DFT results

AgMnAs2O7 [#5] | r²SCAN+U | formation energy relative to the convex hull: 24 meV/atom | crystal density: 5.09 g/cm^3
Rb2Nd2US6 [#12] | r²SCAN+rVV10 (remark: 4f levels left out) | formation energy relative to the convex hull: 26 meV/atom | crystal density: 4.32 g/cm^3 | net non-4f magnetic moment: 0.00 μB per formula unit
K2WO2(P2O7) [C2/c] | r2SCAN | formation energy relative to the convex hull: 0.0 meV/atom | E_coh: 5.43 eV per atom | crystal density: 3.65 g/cm^3 | formation energy per atom including spin-orbit coupling: -2.429 eV per atom
Na3Np4O12 [#15] | r2SCAN | formation energy relative to the convex hull: 55 meV/atom | E_coh: 5.84 eV per atom | crystal density: 7.11 g/cm^3 | formation energy per atom including spin-orbit coupling: -2.994 eV per atom
SrCa3Ag [#8] | r2SCAN | formation energy relative to the convex hull: 22 meV/atom | E_coh: 2.30 eV per atom | crystal density: 2.74 g/cm^3
Ra2La2NiW2O12 [R-3m] | r²SCAN+U | formation energy relative to the convex hull: 20 meV/atom | crystal density: 8.56 g/cm^3
MnVBr4 [#10] | r²SCAN+U+rVV10 | formation energy relative to the convex hull: 0.0 meV/atom | crystal density: 4.49 g/cm^3
PuTeCl [#11] | r²SCAN+rVV10 | formation energy relative to the convex hull: 49 meV/atom | E_coh: 4.36 eV per atom | crystal density: 6.97 g/cm^3 | formation energy per atom including spin-orbit coupling: -1.816 eV per atom
Ca8AgIn2 [#12] | r2SCAN | formation energy relative to the convex hull: 26 meV/atom | E_coh: 2.53 eV per atom | crystal density: 3.01 g/cm^3
ThH2Po [#59] | r2SCAN | formation energy relative to the convex hull: 0.0 meV/atom | E_coh: 4.05 eV per atom | crystal density: 10.45 g/cm^3 | formation energy per atom including spin-orbit coupling: -0.810 eV per atom
Cs2SCl4 [I4/mmm] | r²SCAN+rVV10 | formation energy relative to the convex hull: 79 meV/atom | E_coh: 2.85 eV per atom | crystal density: 2.92 g/cm^3
ZnMnRuO6 [P42nm] | r²SCAN+U | formation energy relative to the convex hull: 73 meV/atom | crystal density: 5.80 g/cm^3
Rb2Cu2HgCl6 [C2/m] | r²SCAN+rVV10 | formation energy relative to the convex hull: 43 meV/atom | E_coh: 2.98 eV per atom | crystal density: 4.05 g/cm^3 | formation energy per atom including spin-orbit coupling: -1.286 eV per atom
KPbMnCl5 [#15] | r²SCAN+U+rVV10 | formation energy relative to the convex hull: 87 meV/atom | crystal density: 3.22 g/cm^3 | formation energy per atom including spin-orbit coupling: -1.594 eV per atom
LiSrFeF6 [#14] | r²SCAN+U | formation energy relative to the convex hull: 0.0 meV/atom | crystal density: 3.73 g/cm^3
C11H7BF9N3 [P21] | r²SCAN+rVV10 | formation energy relative to the convex hull: 293 meV/atom | E_coh: 5.01 eV per atom | crystal density: 1.90 g/cm^3